First-principles data

When melt-quenched amorphous As₄₄Ge₂₀Se₃₆ is calculated with r²SCAN+rVV10 (remark: a learned potential made the glass), the vibrational entropy at 300 K is 4.69 k_B per atom and the zero-point energy is 28.4 meV/atom. We ran r²SCAN+rVV10 on melt-quenched amorphous Hf₀.₅Al₀.₃₉Si₀.₁₁O₁.₄₇₅N₀.₂₂ (remark: a learned potential made the glass) and found that its vibrational entropy at 300 K is 2.04 k_B per atom and its zero-point energy is 80.4 meV/atom. We ran r²SCAN+rVV10 on melt-quenched amorphous Sb₁₃As₆Ge₆Se₇₅ (remark: a learned potential made the glass) and found that its vibrational entropy at 300 K is 5.26 k_B per atom and its zero-point energy is 24.4 meV/atom. We ran r²SCAN+rVV10 on melt-quenched amorphous Sb₂₀Ag₁₅As₁₅Se₅₀ (remark: a learned potential made the glass) and found that its vibrational entropy at 300 K is 5.41 k_B per atom and its zero-point energy is 22.2 meV/atom.